Computed values

cubic Cs2PbNiCl6 (space group Fm-3m)
functional: HSE06
theoretical bandgap: 3.4 eV